At the rVV10 level, gray As (R-3m, rhombohedral) (uniaxial strain ε = -1% along [1-100]) shows a lowest zone-center optical phonon frequency (negative if imaginary) of 179.8 1/cm.
According to PET-OMat-S (machine-learned potential), InGa3P4 (R3m) (on the lattice of InGa3As4) has a lowest zone-center optical phonon frequency (negative if imaginary) of 54.43 1/cm.